Calculated properties

Formula	Symmetry	Case	Functional	Thermoelectric power (TEP) at room temperature with doping of 1e+18 per cubic centimetre [μV K⁻¹]	Thermoelectric power (TEP) at room temperature with doping of 1e+19 per cubic centimetre [μV K⁻¹]	Thermoelectric power (TEP) at room temperature with doping of 1e+20 per cubic centimetre [μV K⁻¹]	Thermoelectric power (TEP) at room temperature with doping of 1e+21 per cubic centimetre [μV K⁻¹]
Cu2AgPSe4	I-42m	electrons in the conduction band	HSE06 + spin-orbit coupling	-245	-94	-69	-34